DFT results

Compound, Symmetry, measured, Theory, ΔHf [eV/atom]
SrBi7, Pm-3m, -, r2SCAN, -0.08
Na3Co3Ge2O10, C2/m, -, r2SCAN, -1.71
Li2Pt3SN8, R-3m, -, PET-MAD-S 1.6 (machine-learned potential), 0.66
MoWAl6, P4/mmm, -, SevenNet-l3i5 (machine-learned potential), -0.31
beta-silicon carbide, -, "formation enthalpy -65.3 kJ/mol, or -0.338 eV/atom (cubic, beta, 298.15 K)", PBE, -0.27
Li2O2 (lithium peroxide), C2/c, Li2O2 (P63/mmc): formation enthalpy -634.3 kJ/mol (298.15 K), r2SCAN, -1.47
CsGa2SnGe3Te2, Amm2, -, r2SCAN, -0.34
Ca2NdMn6Si6, I4/mmm, -, r2SCAN, -0.54
Li2TaSbO6, P-1, -, r2SCAN, -2.36
AlB2-type plutonium diboride, -, -, PBE, -0.43
ThPd2Ge2, P4/nmm, -, r2SCAN, -0.83
LaOsO4, Cmc2_1, -, r2SCAN, -2.30